{"formula": "EuAl₂Se₂S₂", "sg": "#66", "xc": "r2SCAN+rVV10", "E_hull [meV atom⁻¹]": 6, "atomisation energy per atom [eV atom⁻¹]": 4.61, "D_calc [g/cc]": 4.17}
{"formula": "BeZrTe", "sg": "#65", "xc": "r2SCAN+rVV10", "Zr 4d projected DOS at the Fermi level (states/eV per Zr atom)": 0.49, "Te 5s projected DOS at the Fermi level (states/eV per Te atom)": 0.006, "Te 5p projected DOS at the Fermi level (states/eV per Te atom)": 0.14}